Simulation summary

## intermetallic TaMoCo6 (space group P-6m2)
SCAN results
volume of the conventional unit cell: 90.18 Å³
number of formula units Z: 1

## Fr2SiTe3 (space group C2/m)
r2SCAN+rVV10 results
volume of the conventional unit cell (24 atoms): 1084 Å³